Compound; Space group; Case; Method; Remark; Result
YSc2Au4Si4; Immm; -; r2SCAN; -; "shear modulus 60.4 GPa; elastic modulus 157 GPa; negative ratio of transverse to axial strain 0.30; mass per unit volume 9.14 g/cc; bulk modulus (K) 128 GPa; elastic anisotropy (universal index) 0.14"
ZnIn2; Fm-3m; Ge_In defect, site fraction 1/16; TM; doubtful; DOS near E_F (about ±0.4 eV) 0.324 states/eV per atom